{"formula": "spinel Zn2SiO4", "xc": "DFT-r2SCAN", "total magnetic moment [μB per formula unit]": 0.00}
{"formula": "orthorhombic NiCo4", "sg": "Immm", "xc": "DFT-HSE06", "remark": "doubtful: the cell isn't fully relaxed", "total magnetic moment [μB per formula unit]": 8.75}
{"formula": "tetragonal V5La2Sb3", "sg": "P4mm", "xc": "r2SCAN+rVV10", "remark": "the magnetic order is undecided", "total magnetic moment [μB per formula unit]": 1.33}
{"formula": "monoclinic BaK4O3", "sg": "Cm", "xc": "DFT-r2SCAN", "total magnetic moment [μB per formula unit]": 0.00}